* altaite (PbTe): r2SCAN + spin-orbit coupling (remark: The undoped crystal's own electrons and holes change the coefficient by 10 μV/K or more up to 10¹⁸ per cm³ at 300 K, up to 10¹⁹ at 600 K and up to 10²⁰ at 900 K, and the second set's often at heavier doping and lower temperature too. Those values hang on the gap, and on giving electrons and holes the same relaxation time. r2SCAN usually makes a gap too narrow. HSE06 gives these bands a gap of 0.19 eV) intrinsic charge-carrier density (n_i, 300 K) 2.1e+17 cm⁻³, intrinsic charge-carrier density (n_i, 600 K) 3.1e+18 cm⁻³, intrinsic charge-carrier density (n_i, 900 K) 1.4e+19 cm⁻³
* HfZrNbS6 (P312, trigonal), two-dimensional crystal, 1L: PBEsol+DMFT maximum PM-phase persistent d-shell moment 0.330 μB, maximum equal-time d-shell moment 1.669 μB, quasiparticle mass enhancement 1/Z 1.153